First-principles data

crystal, symmetry, theory, result
ordered HfSb0.25As0.25P0.5, P-6m2, PET-OMAD-S (machine-learned potential), unit cell volume (8 atoms) 153.4 Å³
KGaO2, I-42d, SevenNet-0 (machine-learned potential), unit cell volume (16 atoms) 252.9 Å³